{"formula": "HgSrO₂", "sg": "R3̄m", "xc": "the Bethe-Salpeter equation (on r²SCAN's bands)", "BSE binding energy of the lowest singlet exciton [eV]": 1.161, "ΔEST [meV]": 442.1}